{"compound": "CaLaCuGa", "space_group": "No. 216", "method": "mBEEF", "unit-cell volume (16 atoms) [Å³]": 397.1}
{"compound": "CdZn2Te3", "space_group": "No. 44", "method": "DFT (r2SCAN)", "unit cell volume [Å³]": 367.7, "number of formula units Z": 2}
{"compound": "HfIn2Al", "space_group": "I-4m2", "method": "AM05", "volume of the unit cell [Å³]": 160.6, "number of formula units Z": 2, "volume per atom [Å³]": 20.07}
{"compound": "SrGdCuTe2Se", "space_group": "No. 63", "method": "r2SCAN+rVV10", "unit cell volume (Z = 4) [Å³]": 660.0, "volume per atom [Å³]": 27.50}
{"compound": "SnSi2Ge3", "space_group": "No. 156", "method": "DFT (r2SCAN)", "unit cell volume [Å³]": 142.0, "number of atoms in the cell": 6, "volume per atom [Å³]": 23.66}
{"compound": "InBi", "space_group": "No. 129", "method": "DFT (PBEsol)", "unit cell volume (Z = 2) [Å³]": 117.0, "volume per atom [Å³]": 29.25}
{"compound": "Zn2Cd2STe3", "space_group": "Cmm2", "method": "hybrid DFT (HSE06)", "unit cell volume [Å³]": 471.6, "number of formula units Z": 2, "volume per atom [Å³]": 29.48}
{"compound": "WZr3Si2Ge2", "space_group": "No. 6", "method": "DFT (r2SCAN)", "conventional cell volume (8 atoms) [Å³]": 137.8}
{"compound": "Ta3NbV2C6", "space_group": "P4mm", "method": "hybrid DFT (HSE06)", "conventional cell volume [Å³]": 124.4, "number of atoms in the cell": 12}
{"compound": "RbAg2SbS4", "space_group": "No. 154", "method": "DFT (r2SCAN)", "unit-cell volume (24 atoms) [Å³]": 645.1, "volume per atom [Å³]": 26.88}
{"compound": "Sr2MoO5", "space_group": "No. 5", "method": "DFT (r2SCAN)", "unit cell volume (16 atoms) [Å³]": 277.8}
{"compound": "IrSbTe", "space_group": "P213", "method": "DFT (r2SCAN)", "conventional cell volume (12 atoms) [Å³]": 268.1}
{"compound": "CaPtSn", "space_group": "No. 216", "method": "DFT (PBE)", "unit cell volume [Å³]": 300.2, "number of atoms in the cell": 12}
{"compound": "PbIn2Br2Cl2", "space_group": "No. 12", "method": "r2SCAN+rVV10", "volume of the conventional unit cell (14 atoms) [Å³]": 459.2}
{"compound": "K2NiF4-type Ca2SiO4", "space_group": "No. 139", "method": "hybrid DFT (HSE06)", "cell volume V [Å³]": 148.4, "number of atoms in the cell": 14, "volume per atom [Å³]": 10.60}
{"compound": "InLiSe", "space_group": "No. 123", "method": "WC", "volume of the unit cell [Å³]": 74.15, "number of atoms in the cell": 3}